{"compound": "cubic NaF(100)/cubic RuSi(100)", "method": "r2SCAN+rVV10 with HSE06 band edges", "ΔE_v (NaF relative to RuSi) [eV]": -5.00, "ΔE_c (NaF relative to RuSi) [eV]": 3.14}
{"compound": "Ga2 La2 Te1", "space_group": "R-3m", "method": "r2SCAN+rVV10", "La 5d PDOS at E_F (states/eV/La atom)": 0.43, "La 4f PDOS at E_F (states/eV/La atom)": 0.045, "Ga 4s PDOS at E_F (states/eV/Ga atom)": 0.006, "Ga 4p PDOS at E_F (states/eV/Ga atom)": 0.11, "Te 5s PDOS at E_F (states/eV/Te atom)": 0.001, "Te 5p PDOS at E_F (states/eV/Te atom)": 0.060}
{"compound": "Mo2 Nd1 O8 Rb1", "space_group": "Pbcn", "system": "point defect Mo_Nd, at the chemical potential limit most favorable to the defect", "method": "r2SCAN with HSE06 band edges", "defect formation energy ΔH_D,q (q = +3, E_F = E_V) [eV]": -5.08, "defect formation energy ΔH_D,q (q = +2, E_F = E_V) [eV]": -3.77, "defect formation energy ΔH_D,q (q = +1, E_F = E_V) [eV]": -1.69, "defect formation energy ΔH_D,q (q = 0, E_F = E_V) [eV]": 1.34, "defect formation energy ΔH_D,q (q = -1, E_F = E_V) [eV]": 6.20}
{"compound": "Co1 Cu3", "space_group": "Pm-3m", "system": "moments at tetrahedral angles", "method": "DFT (LDA)", "largest local magnetic moment (spin contribution) [Bohr magnetons]": 1.041, "total energy relative to the calculation initialised with parallel magnetic moments [meV per Co atom]": 31.13}
{"compound": "Cd1 Pb2 S2 Se2 Sn1", "space_group": "Pm", "system": "+1.6% (100) biaxial strain", "method": "DFT (r2SCAN)", "remark": "doubtful: the gap is so narrow that the bands may be crossed or inverted", "calculated electronic band gap [eV]": 0.04}
{"compound": "Cr9 Si4 Ti3", "space_group": "Pm", "method": "DFT (r2SCAN)", "Cr–Cr nearest-neighbor distance [angstrom]": 2.26, "closest Ti–Cr contact distance [angstrom]": 2.26, "closest Cr–Si contact distance [angstrom]": 2.52}
{"compound": "Cr1 Li3 N3 Sr1", "space_group": "R-3", "method": "DFT (r2SCAN)", "enthalpy of formation [eV per atom]": -0.82}
{"compound": "Cs2 F6 Mn1", "space_group": "Fm-3m", "method": "r2SCAN+U shifted to the HSE06 gap", "lowest photon energy with direct absorption coefficient α_dir ≥ 10 μm⁻¹ [eV]": 6.55, "optical absorption coefficient for vertical transitions at a wavelength of 589 nm [per μm]": 0.00, "photovoltaic efficiency limit of a 0.5 μm film from direct optical transitions [%]": 0.0}
{"compound": "In2 Se4 Sn1 Y1", "space_group": "P2/m", "method": "r2SCAN+rVV10", "n(Sn 5p) per atom summed over filled states": 1.7, "n(Se 4p) per atom summed over filled states": 4.6, "occupied Se 4p band center relative to the Fermi level [eV]": -3.16}
{"compound": "Al2 Ir1 Y1", "space_group": "Cmcm", "method": "DFT (r2SCAN)", "enthalpy of formation [eV per atom]": -0.93}
{"compound": "Al1 La5", "space_group": "Cmmm", "method": "DFT (r2SCAN)", "volume-normalized absorption cross section of a small nanosphere in water (400–700 nm) [μm²/μm³]": 15, "volume-normalized absorption cross section of a small nanosphere in water (700–1350 nm) [μm²/μm³]": 3.0}
{"compound": "Br3 Cs1 Yb1", "space_group": "Pm-3m", "system": "mobile electrons", "method": "r2SCAN with spin–orbit coupling", "remark": "The undoped crystal's own electrons and holes change the coefficient by 10 μV/K or more up to 10¹⁹ per cm³ at 600 K and up to 10¹⁹ at 900 K, and the second set's often at heavier doping and lower temperature too. Those values hang on the gap, and on giving electrons and holes the same relaxation time. r2SCAN usually makes a gap too narrow. HSE06 gives these bands a gap of 2.36 eV", "highest power factor normalised by the relaxation time at room temperature [×10¹⁰ W/(m K² s)]": 9.7, "highest power factor normalised by the relaxation time at 600 K [×10¹⁰ W/(m K² s)]": 34, "highest power factor normalised by the relaxation time at 900 K [×10¹⁰ W/(m K² s)]": 64}
{"compound": "As1 Nb1 Si1", "space_group": "P4/nmm", "system": "isolated Ga solute atom", "method": "DFT (r2SCAN)", "remark": "it replaces Si", "ΔH_soln (at solute saturation) [eV]": 0.25, "solute misfit volume [Å³ per solute atom]": 1.9}
{"compound": "potassium red bronze (KMo3O9)", "method": "SCAN", "magnetic moment [μ_B/atom]": 0.00}
{"compound": "Mg1 P1 S1 Se2", "space_group": "C2/m", "system": "mobile electrons", "method": "HSE06 with spin–orbit coupling", "thermopower at 900 K for a doping level of 1e+18 cm⁻³ [μV/K]": -709, "thermopower at 900 K for a doping level of 1e+19 cm⁻³ [μV/K]": -510, "thermopower at 900 K for a doping level of 1e+20 cm⁻³ [μV/K]": -314, "thermopower at 900 K for a doping level of 1e+21 cm⁻³ [μV/K]": -130}
{"compound": "AsSO5", "space_group": "P-1", "method": "DFT (r2SCAN)", "K/μ": 1.95, "longitudinal elastic wave velocity (v_l) [km s⁻¹]": 5.10, "transverse sound velocity [km s⁻¹]": 2.81, "average acoustic velocity [km s⁻¹]": 3.14, "Θ_D [K]": 405, "κ_L,min [W m⁻¹ K⁻¹]": 1.1}